We ran r²SCAN+rVV10 on CsHoIn2Br6 [R3] (remark: 4f levels left out) and found that its E above hull is 71 meV per atom and its crystallographic density D<sub>x</sub> is 4.43 g/cc.

We ran r2SCAN meta-GGA on O on P's site next to Te on P's site in zinc-blende GaP [F-43m] and found that its metastable E(+2/+1) - E<sub>VBM</sub> is 0.79 eV.

We ran r2SCAN meta-GGA on monoclinic Sc<sub>6</sub>Te<sub>3</sub>SeS<sub>2</sub> [C2/m] and found that its hyperbolic bandwidth is 0.11 eV and its mean imaginary part of the interband dielectric function from 800 to 2500 nm is 19.

We ran r²SCAN+rVV10 on NH4B6PO10(OH)4·H2O [P-1] and found that its elastic tensor component C<sub>11</sub> is 63.1 GPa, its elastic tensor component C<sub>12</sub> is 18.8 GPa, its elastic tensor component C<sub>13</sub> is 15.9 GPa, its elastic tensor component C<sub>22</sub> is 63.8 GPa, its elastic tensor component C<sub>23</sub> is 24.8 GPa and its elastic tensor component C<sub>33</sub> is 62.9 GPa.

When CuInGeS4 [I-4] (+3% biaxial strain in the (100) plane) is calculated with DFT (PBEsol), the frequency of the lowest Γ-point optical mode (negative values denote imaginary frequencies) is 79.20 cm⁻¹.

When an isolated sheet of hexagonal SnZnTe<sub>2</sub> [P6<sub>3</sub>mc] (2 layers) is calculated with rVV10, the energy of cleavage is 0.38 J/m2.

We ran r2SCAN meta-GGA on hexagonal YAg<sub>2</sub>Ga [P6<sub>3</sub>/mmc] and found that its elastic tensor component C<sub>11</sub> is 134 GPa, its elastic tensor component C<sub>12</sub> is 80.9 GPa, its elastic tensor component C<sub>13</sub> is 56.7 GPa, its elastic tensor component C<sub>33</sub> is 137 GPa and its elastic tensor component C<sub>44</sub> is 28.6 GPa.

We ran HSE06+SOC on conduction-band electrons in C4H5AgN4S2 [P-1, #2] and found that its S (900 K, doping 1e+18 cm⁻³) is -734 μV K⁻¹, its S (900 K, doping 1e+19 cm⁻³) is -536 μV K⁻¹, its S (900 K, doping 1e+20 cm⁻³) is -337 μV K⁻¹ and its S (900 K, doping 1e+21 cm⁻³) is -130 μV K⁻¹.

We ran r²SCAN+U on ZnMo2O4 [P-1] and found that its B<sub>0</sub> is 154 GPa.

When an In self-interstitial (In<sub>i</sub>) in orthorhombic CaIn<sub>2</sub>S<sub>4</sub> [Cccm] is calculated with r²SCAN with HSE06 band edges (remark: further charges may be stable), the number of unpaired spins in charge state +3 is 0.00, the number of unpaired spins in charge state +2 is 1 and the number of unpaired spins in charge state +1 is 0.00.

We ran r2SCAN meta-GGA on tetragonal AgHg<sub>2</sub>AlS<sub>4</sub> [I-42m] and found that its Ag phonon band center is 66 cm⁻¹, its Hg phonon band center is 54 cm⁻¹, its Al phonon band center is 322 cm⁻¹ and its S phonon band center is 248 cm⁻¹.

When orthorhombic Cs<sub>5</sub>Nb<sub>2</sub>S<sub>4</sub>Cl<sub>9</sub> [Immm] is calculated with r²SCAN+rVV10 shifted to the HSE06 gap, the theoretical excess of the optical onset over the energy gap is 0.70 eV, the energy at which direct absorption first reaches 10 per micrometre is 3.45 eV, the optical absorption coefficient for vertical transitions at a wavelength of 589 nm is 0.00 per μm and the ideal solar cell efficiency for a 0.5 μm thick absorber with direct absorption only is 2.0 %.

We ran r2SCAN meta-GGA on orthorhombic AgAl<sub>3</sub>As<sub>2</sub>Te<sub>2</sub> [Fmm2] and found that its B<sub>0</sub> is 60 GPa.

We ran r²SCAN+rVV10 on amorphous Sn–Ge–As–Te (5 at.% Sn, 26 at.% Ge, 19 at.% As and 50 at.% Te) (remark: a learned potential made the glass) and found that its dens. is 5.351 g/cc, its tensile modulus is 24.262 GPa, its average number of nearest neighbors per atom is 2.833, its average nearest-neighbor bond length is 2.660 Å and its formation energy E<sub>f</sub> is 0.048 eV per atom.

We ran r²SCAN+rVV10 on the (001) surface of MgHg2CdTe4 [I-42m] and found that its E<sub>surf</sub> is 0.23 J/m2.

We ran r2SCAN meta-GGA on Zr3IrS [Cmcm] and found that its elastic tensor component C<sub>11</sub> is 231 GPa, its elastic tensor component C<sub>12</sub> is 112 GPa, its elastic tensor component C<sub>13</sub> is 96.3 GPa, its elastic tensor component C<sub>22</sub> is 182 GPa, its elastic tensor component C<sub>23</sub> is 103 GPa and its elastic tensor component C<sub>33</sub> is 236 GPa.

We ran r²SCAN+rVV10 on C15H17N5O [P-1] and found that its E above hull is 198 meV per atom, its cohesion energy is 4.87 eV per atom and its crystallographic density D<sub>x</sub> is 1.42 g/cc.

When a Ge-site vacancy (V<sub>Ge</sub>) in orthorhombic BaGe<sub>2</sub>O<sub>5</sub> [Cmce] (site 8f at 0 -0.0 0.36, in the growth that favours it most) is calculated with r²SCAN with HSE06 band edges, the formation energy in the -4 charge state with the Fermi level at the valence band maximum is 15.05 eV.

When HgZn2Se3 [Fdd2] is calculated with r²SCANh, the E<sub>form</sub> is -0.69 eV per atom.

When rhombohedral SrBi<sub>2</sub>SnO<sub>6</sub> [R3] is calculated with r2SCAN meta-GGA, the Fröhlich polaron constant α of conduction electrons is 3.30, the polaron binding energy for electrons is 180 meV, the electron polaron effective mass is 3.0 m0 and the effective LO phonon energy ħω_LO is 52 meV.

When amorphous SiLaAlO<sub>x</sub> (Si:La:Al = 40:37:23) is calculated with r²SCAN+rVV10 (remark: a learned potential made the glass), the high-frequency relative permittivity (ε<sub>∞</sub>) is 3.14 and the ε<sub>static</sub> is 12.3.

We ran r2SCAN meta-GGA on a single phosphorus impurity atom in orthorhombic Sc<sub>3</sub>Fe<sub>2</sub>Si<sub>3</sub> [Cmcm] (remark: it replaces Si; with a chemical potential of -1.07 eV for the replaced atom) and found that its ΔH<sub>sol</sub> (elemental solute reference) is -2.37 eV.

We ran r²SCAN with HSE06 band edges on Ti at the Si position (Ti<sub>Si</sub>) in HP2-SiS<sub>2</sub> [P2<sub>1</sub>/c] (site 4e at 0.37 0.13 0.0) and found that its ZPL (h⁺ capture at q = -1) is 2.98 eV, its reorganization energy for hole capture by the q = -1 defect is 0.38 eV, its avg. phonon energy (h⁺ capture at q = -1) is 48 meV, its lower bound on the Huang–Rhys factor S for hole capture in charge state -1 is 8.0, its classical barrier ΔE<sub>b</sub> for non-radiative hole capture in the -1 charge state is 4.38 eV and its free-to-bound emission peak (radiative hole capture, initial q = -1) is 2.60 eV.

When Ga3Nb on amorphous SiO2 is calculated with r²SCAN with HSE06 band edges (remark: a learned potential made the glass; doubtful), the barrier height Φ<sub>Bp</sub> is 4.939 eV.